Computed values

ZnAl (Cm); DFT-PBEsol; unit-cell volume 183.7 Å³; number of formula units Z 6
beta-RuP₄; PET-OMAD-S (machine-learned potential); unit-cell volume 229.7 Å³; number of formula units Z 3